Simulation summary

crystal	space group	case	theory	remark	result
monoclinic strontium thiocyanate(001)	No. 15	N termination above C, from the bulk band edges	r²SCAN	-	surface EA 2.86 eV
rhombohedral ZnYPO	No. 166	oxygen vacancy (V_{O}), in the growth that favours it most	r2SCAN with HSE06 band edges	further charges may be stable	formation energy E_f of the defect with charge +2 for a Fermi level at the top of the valence band 0.66 eV; formation energy E_f of the defect with charge +1 for a Fermi level at the top of the valence band 0.99 eV; formation energy E_f of the defect with charge 0 for a Fermi level at the top of the valence band 1.95 eV
trigonal RhK2N2	No. 164	-	r²SCAN	-	4d-projected local density of states at the Fermi level per eV per rhodium atom 0.25; 2p-projected local density of states at the Fermi level per eV per nitrogen atom 0.25
orthorhombic barium cerium oxide	No. 62	-	r²SCAN	-	ion-clamped dielectric constant 4.93; ionic dielectric constant ε_ion 23.8; refractive index 2.22; optical birefringence 0.019; sub-bandgap reflectance 0.144; electronic dipole polarizability 11.6 Å³ per formula unit